orthorhombic BBa2FN2 [Pnma], vacant F site (Va_{F}) by HSE06 → transition level above valence band (+1/0) 2.36 eV, transition level below conduction band (+1/0) 1.33 eV, transition level above valence band (0/-1) 3.57 eV, transition level below conduction band (0/-1) 0.12 eV
U2SnN2 [I4/mmm] by r2SCAN → sizes of spin moments (with spin-orbit coupling, U) 1.22 μB, sizes of spin moments (with spin-orbit coupling, Sn) 0.13 μB, net spin moment (with spin-orbit coupling) 2.82 μB per formula unit
tetragonal Ge3La2Pd4Sn [P-4m2] by r2SCAN → plasma frequency 4.66 eV, rms Fermi velocity 5.28 ×10⁵ m/s, resistivity times mean free path 12.9 ×10⁻¹⁶ Ω m², lowest plasma frequency 3.33 eV, highest plasma frequency 5.20 eV, resistivity times mean free path along best axis 10.5 ×10⁻¹⁶ Ω m²
orthorhombic NiP3Si2 [Imm2], (0 1 0)-oriented surface, no spin by r2SCAN → work function 5.60 eV
triclinic AgCu6Mo5O24V [P1] by r2SCAN+U with independent particles and r2SCAN+U's gap, at long wavelengths → long-wave birefringence by independent particles 0.118, long-wave refractive index by independent particles 2.24
trigonal PdSnTa6 [P3] by r2SCAN → calculated band gap 0.00 eV
trigonal Cu2Ge2LaMg [P-3m1] by r2SCAN → field gradient Vzz (La) 0.04 ×10²¹ V/m², field gradient's asymmetry (La) 0.00, quadrupole coupling size (La) 0.202 MHz, highest NQR line (La) 0.043 MHz, field gradient Vzz (Mg) 0.15 ×10²¹ V/m², field gradient's asymmetry (Mg) 0.00
rhombohedral AlCOY [R-3m] by PBEsol (remark: without LO-TO splitting) → highest zone-center phonon 751 cm⁻¹
tetragonal Pd2Si [I4/mmm] by r2SCAN → formation energy -0.62 eV per atom; vs expt.: Pd2Si (P-62m): formation enthalpy = -240 kJ/mol, or -0.828 eV/atom (298 K)
CaLa3N [Pm-3m] by r2SCAN+rVV10 → permittivity at 633 nm (ε1) -10, permittivity at 633 nm (ε2) 15
InGa7As8 [F-43m], Fe on Ga's site, site 24g at 0.0 0.25 0.25, in the growth that favours it most by r2SCAN with HSE06 band edges → formation energy with Fermi level in mid gap 0.85 eV
rhombohedral B2O6SiSr [R-3] by PBEsol → lowest optical phonon at the zone centre (negative if imaginary) 135.3 cm⁻¹, mean electronic relative permittivity 3.127, long-wavelength refractive index (mean over directions) 1.768, birefringence (extraordinary less ordinary index) -0.095
α-N4Si3 [P31c], vanadium incorporated on the Si sublattice, site 6c at 0.08 0.51 0 by DD-RSH-CAM → zero phonon line (electron capture at charge 0) 4.22 eV
tetragonal CaSnSr [P4/nmm] by r2SCAN shifted to the HSE06 gap → refractive index at long wavelengths 3.58, electronic permittivity 12.8, refractive index at 589 nm 3.97, birefringence at long wavelengths 0.233, birefringence at 589 nm 1.210, onset of direct absorption at 1 per μm 0.99 eV
monoclinic MnSe4Te [C2/m] by r2SCAN+rVV10 (remark: without LO-TO splitting) → highest zone-center phonon 262 cm⁻¹
Ti2Rh [I4/mmm] by r2SCAN → rms displacement along one axis at 0 K (Ti) 0.040 Å, rms displacement along one axis at 0 K (Rh) 0.034 Å
tetragonal GeTiY [I4/mmm] by r2SCAN → field gradient Vzz (Ge) 0.64 ×10²¹ V/m², field gradient's asymmetry (Ge) 0.00, quadrupole coupling size (Ge) 3.02 MHz, highest NQR line (Ge) 0.503 MHz
tetragonal Ir2RhTa [P4/mmm] by r2SCAN → interband ε2 (3 eV) 37, interband ε2 (5 eV) 13
orthorhombic BaClO2Sb [Cmcm], conduction-band electrons by r2SCAN+SOC → Seebeck coefficient at 600 K (doping 1e+18 per cm³) -641 μV/K, Seebeck coefficient at 600 K (doping 1e+19 per cm³) -443 μV/K, Seebeck coefficient at 600 K (doping 1e+20 per cm³) -248 μV/K, Seebeck coefficient at 600 K (doping 1e+21 per cm³) -71 μV/K
Sr2Hf3O8 [C2/m] by LDA → calculated band gap 4.09 eV
cubic Co5LiS8 [F-43m] by r2SCAN → magnetisation 0.11 T, spin polarisation at Fermi level 85 %
monoclinic Ba6BiI3Po2 [C2/m] by r2SCAN+rVV10 → states at the Fermi level per eV per atom of its element (Ba 5d) 0.66, states at the Fermi level per eV per atom of its element (Bi 6s) 0.002, states at the Fermi level per eV per atom of its element (Bi 6p) 0.057, states at the Fermi level per eV per atom of its element (Po 6p) 0.036, states at the Fermi level per eV per atom of its element (I 5p) 0.030
Magnéli phase O29W10 by PBEsol → formation energy -2.21 eV per atom; vs expt.: formation enthalpy = -16200 kJ/mol for W20O58, or -2.15 eV/atom (monoclinic)
Y8Si3Ge5O28 [P1] by LDA (remark: doubtful: it includes the strain energy of another functional's geometry) → energy of mixing from Y2Ge2O7 and Y2Si2O7 in the P43212 structure 2.962 meV/atom
monoclinic CdK2Tl3 [Cm] by r2SCAN → plasma frequency 2.40 eV, rms Fermi velocity 4.61 ×10⁵ m/s, resistivity times mean free path 41.0 ×10⁻¹⁶ Ω m², lowest plasma frequency 1.84 eV, highest plasma frequency 2.85 eV, resistivity times mean free path along best axis 30.6 ×10⁻¹⁶ Ω m²
monoclinic Ga2O3Si [P21] by r2SCAN → formation energy -2.04 eV per atom
BiCrSe3 [P21/m] by r2SCAN+rVV10 → elastic constant (C44) 8.3 GPa, elastic constant (C55) 11.6 GPa, elastic constant (C66) 31.9 GPa, elastic constant (C15) -0.2 GPa, elastic constant (C25) -0.9 GPa, elastic constant (C35) -0.1 GPa
triclinic Fe2HLi3O14P4 [P-1] by r2SCAN+U → mean Bader charge (Li) 0.91 e, mean Bader charge (Fe) 1.53 e, mean Bader charge (H) 0.67 e, mean Bader charge (P) 3.86 e, mean Bader charge (O) -1.57 e
LaYZn2Ga2 [P-3m1] by r2SCAN → wavelength (dip in reflectance) 440 nm, reflectance (dip in reflectance) 41 %
hexagonal Ni3Sn2Sr [P63/mmc] by r2SCAN → electrons per atom (filled shells, Ni 3d) 9.0, band centre from the Fermi level (filled shells, Ni 3d) -1.66 eV, electrons per atom (filled shells, Sn 5s) 1.6, band centre from the Fermi level (filled shells, Sn 5s) -7.79 eV, electrons per atom (filled shells, Sn 5p) 3.3, band centre from the Fermi level (filled shells, Sn 5p) -2.94 eV
ZrGeO4 [I41/a] by rev-vdW-DF2 → formation energy -2.72 eV per atom
AgGa5Se4S4 [P-42m] by r2SCAN+SOC (remark: The undoped crystal's own electrons and holes change the coefficient by 10 μV/K or more up to 10¹⁸ per cm³ at 900 K, and the second set's often at heavier doping and lower temperature too. Those values hang on the gap, and on giving electrons and holes the same relaxation time. r2SCAN usually makes a gap too narrow. HSE06 gives these bands a gap of 1.49 eV) → undoped conductivity over relaxation time (a, 600 K) 0.00095 ×10¹⁸ per Ω m s, undoped conductivity over relaxation time (a, 900 K) 0.033 ×10¹⁸ per Ω m s, undoped conductivity over relaxation time (c, 600 K) 0.00062 ×10¹⁸ per Ω m s, undoped conductivity over relaxation time (c, 900 K) 0.021 ×10¹⁸ per Ω m s